Simulation summary

[r²SCAN] hexagonal Laves phase HoOs₂, 189Os Mössbauer parameters: mean IS (rel. to Ir-189 source) = -1.41 mm/s